Calculated properties

Q: What does r2SCAN+rVV10 with HSE06 band edges give for C substituting for As (CAs) in SrCa8As6 (R-3) (in the growth regime where the defect forms most readily)?
A: The formation energy with Fermi level in mid gap is 2.44 eV.

Task: estimate the r2SCAN+rVV10 with HSE06 band edges result for a Rb vacancy (VRb) in Rb2AgAs3Se6 (P2_1/c) (4e site, x = 0.08, y = 0.11, z = 0.23, in the growth limit that most favours the defect).
Answer: formation energy with Fermi level in mid gap 0.38 eV

Task: estimate the r2SCAN with HSE06 band edges result for N substituting for O (NO) in moganite (SiO2) (C2/c) (8f site at (0.21, 0.43, 0.69), most favorable growth conditions for the defect).
Answer: formation energy with Fermi level in mid gap 2.40 eV

Task: estimate the r2SCAN with HSE06 band edges result for V on Cu's site in CuAu-ordered CuInS2 (P-4m2) (in the growth that favours it most) (remark: further charges may be stable).
Answer: formation energy with Fermi level in mid gap 1.09 eV

Q: What does r2SCAN+rVV10 with HSE06 band edges give for a H self-interstitial (H_i) in Bi(HSeO3)(SeO3) (Cc) (in the growth regime where the defect forms most readily)?
A: The formation energy with Fermi level in mid gap is 0.84 eV.

Q: What does r2SCAN+rVV10 with HSE06 band edges give for F substituting for Te (FTe) in chalcopyrite AgInTe2 (in the growth regime where the defect forms most readily)?
A: The formation energy with Fermi level in mid gap is 1.53 eV.

Q: What does r2SCAN+rVV10 with HSE06 band edges give for a C vacancy (VC) in C16H12K2O6 (P2_1/c) (defect on 4e at 0.47, 0.07, 0.02, at the chemical potentials of the phases the host would decompose to) (remark: Its formation energy is below zero at every Fermi level, so either the crystal takes up this defect in bulk, or a competing phase that would limit it isn't listed)?
A: The formation energy with Fermi level in mid gap is -0.19 eV.

Task: estimate the r2SCAN+rVV10 with HSE06 band edges result for F substituting for Se (FSe) in SiSeS (P2_1/c) (in the growth regime where the defect forms most readily).
Answer: formation energy with Fermi level in mid gap 1.74 eV

Task: estimate the r2SCAN with HSE06 band edges result for a Se vacancy (VSe) in CuBeGaSe3 (Cm) (2a (0.49, 0, 0.73), allowed μ_i giving the lowest defect ΔH_f).
Answer: formation energy with Fermi level in mid gap 1.82 eV

Task: estimate the r2SCAN+rVV10 with HSE06 band edges result for Te vacancy in AgCuAl2Te4 (I-4) (in the growth that favours it most).
Answer: formation energy with Fermi level in mid gap 2.14 eV

Task: estimate the r2SCAN with HSE06 band edges result for Y on In's site in bixbyite In2O3 (Ia-3) (site 24d at 0.28 0 0.25, in the growth that favours it most) (remark: further charges may be stable).
Answer: formation energy with Fermi level in mid gap 0.25 eV

Task: estimate the r2SCAN with HSE06 band edges result for O on N's site in orthorhombic BeSiN2 (Pna21) (site 4a at 0.08 0.13 0.38, in the growth that favours it most).
Answer: formation energy with Fermi level in mid gap 0.98 eV

Task: estimate the r2SCAN with HSE06 band edges result for interstitial H in antifluorite Mg2Ge (Fm-3m) (in the growth that favours it most).
Answer: formation energy with Fermi level in mid gap 1.72 eV

Q: What does r2SCAN+rVV10 with HSE06 band edges give for As on In's site in In4As3P (Pmm2) (site 1a at 0 0 0, in the growth that favours it most) (remark: further charges may be stable)?
A: The formation energy with Fermi level in mid gap is 1.23 eV.

Q: What does r2SCAN with HSE06 band edges give for F substituting for S (FS) in wurtz-stannite AgCd2GaS4 (4b lattice site, (x, y, z) = (0.23, 0.67, 0.61), growth limit where this defect forms most easily)?
A: The formation energy with Fermi level in mid gap is 0.95 eV.

Q: What does r2SCAN+rVV10 with HSE06 band edges give for Zn substituting for Sc (ZnSc) in ScI3 (R-3) (in the growth regime where the defect forms most readily) (remark: further charges may be stable)?
A: The formation energy with Fermi level in mid gap is 1.38 eV.

Task: estimate the r2SCAN with HSE06 band edges result for a Mo-on-Lu antisite (MoLu) in Na2LuMoO4(PO4) (Ibca) (in the growth regime where the defect forms most readily).
Answer: formation energy with Fermi level in mid gap 0.82 eV

Task: estimate the r2SCAN with HSE06 band edges result for a Mg vacancy (VMg) in MgAl2O4 spinel (in the growth regime where the defect forms most readily).
Answer: formation energy with Fermi level in mid gap 1.82 eV

Task: estimate the r2SCAN+rVV10 with HSE06 band edges result for Ag substituting for Cd (AgCd) in CdSe (P6_3mc) (Wyckoff 2b, x = 1/3, y = 2/3, z = 0.25, at the chemical potential limit most favourable to the defect) (remark: further charges may be stable).
Answer: formation energy with Fermi level in mid gap 0.66 eV

Task: estimate the r2SCAN+rVV10 with HSE06 band edges result for N substituting for Se (NSe) in CdZnSe2 (I-42d) (in the growth regime where the defect forms most readily).
Answer: formation energy with Fermi level in mid gap 2.38 eV

Task: estimate the r2SCAN+rVV10 with HSE06 band edges result for a Sn vacancy (VSn) in inverse perovskite Sr3SnO (in the growth regime where the defect forms most readily) (remark: further charges may be stable).
Answer: formation energy with Fermi level in mid gap 1.37 eV

Q: What does r2SCAN+rVV10 with HSE06 band edges give for In substituting for Cd (InCd) in Ag2CdGeTe3Se (Cm) (in the growth regime where the defect forms most readily)?
A: The formation energy with Fermi level in mid gap is 0.41 eV.

Q: What does r2SCAN+rVV10 with HSE06 band edges give for S substituting for Se (SSe) in RbBSe3 (P2_1/c) (4e site, x = 0.04, y = 0.69, z = 0.86, in the growth limit that most favours the defect) (remark: further charges may be stable)?
A: The formation energy with Fermi level in mid gap is 0.02 eV.

Q: What does r2SCAN with HSE06 band edges give for C substituting for N (CN) in Ca3BN3 (P4/mmm) (Wyckoff site 2g, x = 0, y = 0, z = 0.33, growth conditions minimizing the defect's E_form)?
A: The formation energy with Fermi level in mid gap is 0.55 eV.

Q: What does r2SCAN with HSE06 band edges give for a Sc-on-In antisite (ScIn) in ScIn(BO3)2 (R-3) (in the growth regime where the defect forms most readily) (remark: further charges may be stable)?
A: The formation energy with Fermi level in mid gap is -0.05 eV.

Task: estimate the r2SCAN with HSE06 band edges result for N substituting for O (NO) in Sr3Ta6Si4O26 (P-62m) (Wyckoff site 3g, x = 0.71, y = 0, z = 0.5, growth conditions minimizing the defect's E_form) (remark: further charges may be stable).
Answer: formation energy with Fermi level in mid gap 2.34 eV

Task: estimate the r2SCAN+rVV10 with HSE06 band edges result for an O vacancy (VO) in C16H15NO3S2 (P-1) (2i site, fractional coordinates 0.31, 0.59, 0.28, in equilibrium with the competing phases the host would decompose into).
Answer: formation energy with Fermi level in mid gap -0.02 eV